Simulation summary

| Formula | Symmetry | Method | Result |
|---|---|---|---|
| hexagonal As₂S₃ | P6₃ | rev-vdW-DF2 | cell volume V 255.3 Å³; number of formula units Z 2; volume per atom 25.53 Å³ |
| MgAuF3 | Pm-3m | WC | cell volume V (5 atoms) 61.18 Å³ |
| monoclinic RbTlGeS₃ | C2/m | r2SCAN+rVV10 | cell volume V (24 atoms) 678.5 Å³; volume per atom 28.27 Å³ |
| orthorhombic TiC₂O₆ | C222 | PW91 | cell volume V 210.3 Å³; number of atoms in the cell 18; volume per atom 11.68 Å³ |